{"formula": "Ir2BiSbP2", "sg": "P2_1", "xc": "DFT (PBEsol)", "vL (polycrystal) [km/s]": 4.973, "transverse wave speed cT in a polycrystalline solid [km/s]": 2.869, "Debye temperature from elastic constants [K]": 355.6}